Calculated properties

NbSnS2Se2 in P-3m1 (+1% biaxial strain in the (0001) plane, other dimensions held) was studied in PBEsol+DMFT, where its Sommerfeld coefficient equals 7.350 mJ/(mol K²).
monoclinic Hf4Ti2Al3N3 in C2/c, #15 was studied in r2SCAN, where its formation energy relative to the convex hull equals 34 meV atom⁻¹, its crystal binding energy relative to isolated atoms equals 6.20 eV per atom, its total DOS at the Fermi energy equals 0.37 per eV per atom, its unrenormalised electronic heat capacity coefficient equals 10.3 mJ/(mol K²), its mass per unit volume equals 8.75 g/cm³ and its formation energy E_f calculated with spin–orbit coupling (SOC) equals -1.199 eV per atom.
monoclinic Ge2AsS2 in C2/m, #12 was studied in r2SCAN+rVV10, where its formation energy relative to the convex hull equals 197 meV atom⁻¹, its crystal binding energy relative to isolated atoms equals 3.54 eV per atom, its total DOS at the Fermi energy equals 0.18 per eV per atom, its unrenormalised electronic heat capacity coefficient equals 2.15 mJ/(mol K²) and its mass per unit volume equals 3.99 g/cm³.
alpha-CuInSe2 was studied in r2SCAN, where its formation energy relative to the convex hull equals 0.0 meV atom⁻¹, its crystal binding energy relative to isolated atoms equals 3.40 eV per atom, its total DOS at the Fermi energy equals 0.002 per eV per atom, its unrenormalised electronic heat capacity coefficient equals 0.020 mJ/(mol K²) and its mass per unit volume equals 5.68 g/cm³. Experimentally, CuInSe2 (I-42d) has a cohesive energy of 3.239 eV per atom (mass spectrometry) and a density of 5.65 g/cm³ (chalcopyrite).
Within PBEsol+DMFT, trigonal TaTi2SiC4 in P3m1, #156 is found to have a Sommerfeld coefficient of 6.168 mJ/(mol K²).
monoclinic AgCd5 in Cm, #8 was studied in r2SCAN, harmonic, where its r2SCAN first phonon gap ω_top/ω_bottom (no gap = 1) equals 1, its r2SCAN zero-point vibrational energy equals 15.5 meV atom⁻¹ and its DFT (r2SCAN) vibrational entropy at T = 298 K equals 298.2 J/(mol K).
Within r2SCAN, monoclinic HfTa3N6 in P2_1/m, #11 is found to have a formation energy relative to the convex hull of 44 meV atom⁻¹, a crystal binding energy relative to isolated atoms of 7.27 eV per atom, a total DOS at the Fermi energy of 0.20 per eV per atom, an unrenormalised electronic heat capacity coefficient of 4.8 mJ/(mol K²), a mass per unit volume of 12.29 g/cm³ and a formation energy E_f calculated with spin–orbit coupling (SOC) of -1.372 eV per atom.
Ba2Sn3Bi2 in C2/m was studied in r2SCAN+rVV10, where its formation energy relative to the convex hull equals 94 meV atom⁻¹, its crystal binding energy relative to isolated atoms equals 3.42 eV per atom, its total DOS at the Fermi energy equals 0.50 per eV per atom, its unrenormalised electronic heat capacity coefficient equals 8.33 mJ/(mol K²), its mass per unit volume equals 7.19 g/cm³ and its formation energy E_f calculated with spin–orbit coupling (SOC) equals -0.571 eV per atom.
Within PBEsol+DMFT, zinc-blende NiN is found to have a Sommerfeld coefficient of 5.272 mJ/(mol K²).
Within r2SCAN+U, tetragonal AlVAsO6 in P4_2nm, #102 is found to have a heat capacity at constant volume (50 K) of 6.3 J/(mol K), a heat capacity at constant volume (100 K) of 35.1 J/(mol K), a heat capacity at constant volume (200 K) of 104.4 J/(mol K), a heat capacity at constant volume (298 K) of 149.4 J/(mol K), a heat capacity at constant volume (600 K) of 200.7 J/(mol K) and a heat capacity at constant volume (1000 K) of 215.1 J/(mol K).
orthorhombic La3Ni8Zn3 in Immm, #71 was studied in r2SCAN, where its formation energy relative to the convex hull equals 60 meV atom⁻¹, its crystal binding energy relative to isolated atoms equals 4.09 eV per atom, its total DOS at the Fermi energy equals 0.61 per eV per atom, its unrenormalised electronic heat capacity coefficient equals 20.3 mJ/(mol K²) and its mass per unit volume equals 7.72 g/cm³.
Within r2SCAN, monoclinic PdSO4 in C2/c, #15 is found to have a heat capacity at constant volume (50 K) of 18.6 J/(mol K), a heat capacity at constant volume (100 K) of 42.0 J/(mol K), a heat capacity at constant volume (200 K) of 75.0 J/(mol K), a heat capacity at constant volume (298 K) of 96.6 J/(mol K), a heat capacity at constant volume (600 K) of 128.4 J/(mol K) and a heat capacity at constant volume (1000 K) of 141.0 J/(mol K).